[r²SCAN+rVV10 with HSE06 band edges] Ta2C(01-11) on a BP(110) substrate (remark: this method failed a lab check: a barrier's change between two metals on one substrate): Schottky barrier height for electrons = 1.28 eV, Schottky barrier height for holes = 0.667 eV
[r2SCAN meta-GGA] IrxRh1−xO2 (x = 0.25) [P42/mnm], random mixed crystal: site-averaged size of the atomic-sphere spin moment on rhodium = 0.22 μB, site-averaged size of the atomic-sphere spin moment on iridium = 0.17 μB, site-averaged size of the atomic-sphere spin moment on oxygen = 0.08 μB
[r2SCAN meta-GGA] CdAl4As4Se [R3m]: density of states effective mass for electrons = 0.87 m0, effective density of states for electrons at T = 300 K = 2e+19 cm^-3, splitting between the lowest and second-lowest conduction bands = 0.44 eV, hole mass = 0.74 m0, hole DOS mass mdh = 1.6 m0, NV (300 K) = 5e+19 cm^-3
[r²SCAN+U] Ag3MnF7 [Cm] (remark: without LO-TO splitting): highest-frequency Γ mode without LO–TO splitting = 537 1/cm
[r²SCAN+rVV10] C18H30N4O8S2 [P-1]: energy separation ΔE to the next valence band = 0.07 eV
[r²SCAN+rVV10] Ga2RhC4O4Cl7 [P-1]: distance to the convex hull = 156 meV per atom, cohesive energy of the solid = 4.53 eV atom⁻¹, density = 2.54 g/cm3
[r2SCAN meta-GGA] HfPt2Zn [Pmmn]: modulus of rigidity (G) = 63.6 GPa, Young's modulus of elasticity = 172 GPa, Poisson's ratio = 0.36, density = 16.5 g/cm3, hydrostatic bulk modulus = 199 GPa, elastic anisotropy index Aᵁ = 0.87
[r²SCANh] Rb4AuI3 [Cmmm]: theoretical direct band gap = 4.07 eV, theoretical band gap with SOC = 4.01 eV, density = 3.92 g/cm3, decomposition energy (negative if stable) = 21 meV per atom
[r2SCAN meta-GGA] CaAlPaO5 [C2/c]: distance to the convex hull = 106 meV per atom, cohesive energy of the solid = 6.82 eV atom⁻¹, density = 5.44 g/cm3, formation energy with SOC = -3.549 eV atom⁻¹
[r²SCAN+U] MoP4O12 [C2/c]: minimum phosphorus–oxygen bond distance d_min = 1.44 Å, minimum molybdenum–oxygen bond distance d_min = 1.98 Å
[r²SCAN+SOC] ordered Cd0.75Zn0.25Te [I-42m]: intrinsic a-axis thermopower at 600 K = -618 μV K⁻¹, intrinsic a-axis thermopower at 900 K = -403 μV K⁻¹, c-axis Seebeck coefficient αc (undoped, T = 600 K) = -604 μV K⁻¹, c-axis Seebeck coefficient αc (undoped, T = 900 K) = -393 μV K⁻¹
[r²SCAN+U] Mn3Fe2W(PO4)6 [P1]: distance to the convex hull = 86 meV per atom, density = 3.80 g/cm3
[r²SCAN+rVV10 and r²SCAN] chalcopyrite LiInTe2: maximum longitudinal piezoelectric stress coefficient = 0.08 C/m², highest longitudinal piezoelectric charge constant d = 2.4 pC/N, maximum piezoelectric strain constant in shear = 4.7 pC/N, hydrostatic charge coefficient dh (absolute value) = 0.0 pC/N, effective g33 along the optimum direction = 29.4 mV m/N, (k_t²)_max = 0.1 %
[r²SCAN+rVV10 with HSE06 band edges] TbAs(100) on a Sr3V2O8(0001) substrate (remark: this method failed a lab check: a barrier's change between two metals on one substrate; 4f levels left out): Schottky barrier height for electrons = 1.14 eV, Schottky barrier height for holes = 4.10 eV
[r2SCAN meta-GGA] Wadsley–Roth Nb9VO25 (120) surface, outermost layer O, subsurface O, O and O: azimuthally averaged tensile surface stress = 0.7 N/m
[r2SCAN meta-GGA] Li2V3WN6 [C2/m]: volume = 8.6 A^3/atom
[r2SCAN meta-GGA] ordered Ba0.25Ca0.75F2 [Pm-3m]: vibrational Helmholtz free energy at 50 K = 42 meV per atom, vibrational Helmholtz free energy at 100 K = 40 meV per atom, vibrational Helmholtz free energy at 200 K = 28 meV per atom, vibrational Helmholtz free energy at 298 K = 5 meV per atom, vibrational Helmholtz free energy at 600 K = -105 meV per atom, vibrational Helmholtz free energy at 1000 K = -309 meV per atom
[r2SCAN meta-GGA] Mg8InGa2 [P-1]: average net Bader charge per Mg atom = 1.04 e, average net Bader charge per In atom = -2.62 e, average net Bader charge per Ga atom = -2.86 e
[r2SCAN meta-GGA] HfOs2 [P63/mmc]: ωp = 2.86 eV, Fermi-surface rms average of vF = 2.42 ×10⁵ m/s, product of resistivity and mean free path = 16.5 ×10⁻¹⁶ Ω m², smallest principal plasma frequency = 2.49 eV, maximum plasma frequency = 3.49 eV, ρλ product along the best axis = 11.8 ×10⁻¹⁶ Ω m²
[DFT-LDA] AgPtAu2Al4 [P21]: theoretical bandgap energy = 0.00 eV
[r²SCAN+rVV10] La2CoInBi [P4/mmm]: ρλ figure of merit along the worst transport axis = 26.4 ×10⁻¹⁶ Ω m²
[DFT (PBEsol)] Ta2WOs [Fm-3m]: logarithmic average phonon frequency ω_log with spin-orbit coupling = 18.4 meV, electron–phonon coupling constant times mean square phonon energy, including spin–orbit coupling = 66 meV²
[r2SCAN meta-GGA] Ni3Cu [P4/mmm]: enthalpy of formation = 0.03 eV atom⁻¹
[r2SCAN meta-GGA] Li7Cu6O12 [P-1]: average net Bader charge per Li atom = 0.90 e, average net Bader charge per Cu atom = 1.24 e, average net Bader charge per O atom = -1.14 e